Computed values

| Formula | Symmetry | Theory | Remark | Result |
|---|---|---|---|---|
| Sn2Ag3CuY4 | Cm | HISS | - | volume of the conventional unit cell 466.8 Å³; number of formula units Z 2 |
| IrTe2 | C2/m | PET-MAD-S 1.6 (machine-learned potential) | - | volume of the conventional unit cell 439.1 Å³; number of formula units Z 6 |
| WPt4 | I4/m | EAM (force field) | - | volume of the conventional unit cell (Z = 2) 156.6 Å³; volume per atom 15.66 Å³ |
| Cd2STe | P-4m2 | LDA | - | volume of the conventional unit cell (4 atoms) 111.0 Å³ |
| InScYN3 | Imm2 | PBE | - | volume of the conventional unit cell 156.6 Å³; number of atoms in the cell 12; volume per atom 13.05 Å³ |
| WC-type niobium nitride | - | PBEsol | - | volume of the conventional unit cell (2 atoms) 21.28 Å³; volume per atom 10.64 Å³ |
| Mo3NaSe3 | P63/m | r2SCAN+rVV10 | - | volume of the conventional unit cell 289.7 Å³; number of atoms in the cell 14 |
| cadmium fluoride | Pnma | PET-MAD-S 1.6+D3(BJ) (machine-learned potential) | - | volume of the conventional unit cell (Z = 4) 142.0 Å³ |
| PdNiSi2 | Pmc21 | MACE-MPA-0 (machine-learned potential) | - | volume of the conventional unit cell (8 atoms) 107.1 Å³; volume per atom 13.39 Å³ |
| Cr2CoPd | P4/mmm | PBE | doubtful | volume of the conventional unit cell (4 atoms) 48.69 Å³; volume per atom 12.17 Å³ |
| GeS2O8 | C2/m | r2SCAN+rVV10 | - | volume of the conventional unit cell 270.3 Å³; number of atoms in the cell 22 |
| Cl | Cmce | HSE06+D3 | - | volume of the conventional unit cell (8 atoms) 251.2 Å³ |
| Sn2Ca4Se7S | Pm | r2SCAN | - | volume of the conventional unit cell (14 atoms) 361.9 Å³ |
| Ho2PbC | P63/mmc | r2SCAN | - | volume of the conventional unit cell 179.1 Å³; number of formula units Z 2 |
| Ag2ZnSnS4 | I-42m | r2SCAN+rVV10 | - | volume of the conventional unit cell (16 atoms) 361.0 Å³; volume per atom 22.56 Å³ |
| La3As2Cl | Immm | r2SCAN | - | volume of the conventional unit cell 343.2 Å³; number of atoms in the cell 12 |
| VCuTl2Se4 | C2/c | r2SCAN+rVV10 | - | volume of the conventional unit cell (Z = 4) 826.2 Å³ |
| Zn2STe | P-4m2 | LDA | - | volume of the conventional unit cell 91.15 Å³; number of atoms in the cell 4 |
| ZnMg2CaN | P4/mmm | r2SCAN | - | volume of the conventional unit cell (Z = 1) 89.49 Å³; volume per atom 17.90 Å³ |
| Cd4Ni2Pt | R-3m | PBEsol | - | volume of the conventional unit cell (hexagonal axes) 389.0 Å³; number of formula units Z 3 |
| La6Al6Sn36Sb11 | P-3m1 | r2SCAN | - | volume of the conventional unit cell 2004 Å³; number of formula units Z 1 |
| Ba3SrMo4O16 | P1 | r2SCAN | - | volume of the conventional unit cell 389.3 Å³; number of atoms in the cell 24 |
| LiCsGeF6 | P312 | PET-MAD-S 1.6 (machine-learned potential) | - | volume of the conventional unit cell 149.6 Å³; number of atoms in the cell 9 |
| HfZrTa2O8 | Pm | PBEsol | - | volume of the conventional unit cell 130.8 Å³; number of atoms in the cell 12 |